Calculated properties

DFT (PBEsol) run on AuTe2S (space group Cm, #8) finished: room-temperature resistivity = 46.7 μΩ·cm